Simulation summary

Task: estimate the r2SCAN result for Y2Cu [Pnma].
Answer: E_above_hull 3 meV per atom, cohesive energy of the solid 4.20 eV atom⁻¹, DOS(E_F) 0.80 per eV per atom, band-structure Sommerfeld coefficient γ_band 5.67 mJ/(mol K²) and crystal density 5.39 g/cc

Q: What does r2SCAN give for Co6NiPt12 [R-3]?
A: The E_above_hull is 49 meV per atom, the cohesive energy of the solid is 5.43 eV atom⁻¹, the DOS(E_F) is 0.95 per eV per atom, the band-structure Sommerfeld coefficient γ_band is 42.4 mJ/(mol K²), the crystal density is 17.28 g/cc and the SOC-corrected formation energy is -0.091 eV atom⁻¹.

Q: What does r2SCAN give for Mn2RhS4 [C2/m]?
A: The E_above_hull is 75 meV per atom, the cohesive energy of the solid is 4.20 eV atom⁻¹, the DOS(E_F) is 0.19 per eV per atom, the band-structure Sommerfeld coefficient γ_band is 3.15 mJ/(mol K²) and the crystal density is 4.82 g/cc.

Q: What does r2SCAN give for MnIn5 [I4/mcm]?
A: The E_above_hull is 21 meV per atom, the cohesive energy of the solid is 2.55 eV atom⁻¹, the DOS(E_F) is 0.47 per eV per atom, the band-structure Sommerfeld coefficient γ_band is 6.66 mJ/(mol K²) and the crystal density is 7.22 g/cc.

Task: estimate the r2SCAN result for LaFe3Al9 [C2/m].
Answer: E_above_hull 18 meV per atom, cohesive energy of the solid 4.18 eV atom⁻¹, DOS(E_F) 0.35 per eV per atom, band-structure Sommerfeld coefficient γ_band 10.8 mJ/(mol K²) and crystal density 4.49 g/cc

Task: estimate the r2SCAN result for Na3MnPu3S8 [R-3m].
Answer: E_above_hull 34 meV per atom, cohesive energy of the solid 4.33 eV atom⁻¹, DOS(E_F) 0.60 per eV per atom, band-structure Sommerfeld coefficient γ_band 21.0 mJ/(mol K²), crystal density 5.16 g/cc and SOC-corrected formation energy -1.680 eV atom⁻¹

Q: What does r2SCAN give for LaY2Ag [P4/mmm]?
A: The E_above_hull is 34 meV per atom, the cohesive energy of the solid is 3.89 eV atom⁻¹, the DOS(E_F) is 1.21 per eV per atom, the band-structure Sommerfeld coefficient γ_band is 11.40 mJ/(mol K²) and the crystal density is 5.96 g/cc.

Task: estimate the r2SCAN result for CoNiGa3 [P2/m].
Answer: E_above_hull 51 meV per atom, cohesive energy of the solid 3.84 eV atom⁻¹, DOS(E_F) 0.40 per eV per atom, band-structure Sommerfeld coefficient γ_band 4.70 mJ/(mol K²) and crystal density 7.91 g/cc

Q: What does r2SCAN give for NiGa2 [Fm-3m]?
A: The E_above_hull is 47 meV per atom, the cohesive energy of the solid is 3.76 eV atom⁻¹, the DOS(E_F) is 0.39 per eV per atom, the band-structure Sommerfeld coefficient γ_band is 2.76 mJ/(mol K²) and the crystal density is 7.39 g/cc.

Q: What does r2SCAN give for VRh6Pt [P4/mmm]?
A: The E_above_hull is 41 meV per atom, the cohesive energy of the solid is 5.58 eV atom⁻¹, the DOS(E_F) is 1.05 per eV per atom, the band-structure Sommerfeld coefficient γ_band is 19.84 mJ/(mol K²), the crystal density is 13 g/cc and the SOC-corrected formation energy is -0.213 eV atom⁻¹.

Q: What does r2SCAN give for Sr2Ni7 [R-3m]?
A: The E_above_hull is 64 meV per atom, the cohesive energy of the solid is 3.98 eV atom⁻¹, the DOS(E_F) is 0.73 per eV per atom, the band-structure Sommerfeld coefficient γ_band is 15.48 mJ/(mol K²) and the crystal density is 7.22 g/cc.

Task: estimate the r2SCAN result for Fe7Ir [P4/mmm].
Answer: E_above_hull 0.0 meV per atom, cohesive energy of the solid 5.06 eV atom⁻¹, DOS(E_F) 0.63 per eV per atom, band-structure Sommerfeld coefficient γ_band 12.00 mJ/(mol K²), crystal density 9.91 g/cc and SOC-corrected formation energy -0.092 eV atom⁻¹

Task: estimate the r2SCAN result for ordered Hf0.5Ti0.5N [R-3m].
Answer: E_above_hull 41 meV per atom, cohesive energy of the solid 7.05 eV atom⁻¹, DOS(E_F) 0.39 per eV per atom, band-structure Sommerfeld coefficient γ_band 1.84 mJ/(mol K²), crystal density 9.95 g/cc and SOC-corrected formation energy -1.888 eV atom⁻¹

Task: estimate the r2SCAN result for Ni3Si2 [Fdd2].
Answer: E_above_hull 80 meV per atom, cohesive energy of the solid 5.09 eV atom⁻¹, DOS(E_F) 0.29 per eV per atom, band-structure Sommerfeld coefficient γ_band 3.40 mJ/(mol K²) and crystal density 7.19 g/cc
In the lab, Ni3Si2 (Cmc21) shows a density of 6.72 g/cm³ (X-ray).

Task: estimate the r2SCAN result for Ti4C2SbP [P-6m2].
Answer: E_above_hull 43 meV per atom, cohesive energy of the solid 5.94 eV atom⁻¹, DOS(E_F) 0.55 per eV per atom, band-structure Sommerfeld coefficient γ_band 10.40 mJ/(mol K²), crystal density 5.57 g/cc and SOC-corrected formation energy -0.954 eV atom⁻¹

Q: What does r2SCAN+rVV10 give for Ba2SrIr [Cmcm]?
A: The E_above_hull is 62 meV per atom, the cohesive energy of the solid is 3.63 eV atom⁻¹, the DOS(E_F) is 0.63 per eV per atom, the band-structure Sommerfeld coefficient γ_band is 5.92 mJ/(mol K²), the crystal density is 5.87 g/cc and the SOC-corrected formation energy is -0.110 eV atom⁻¹.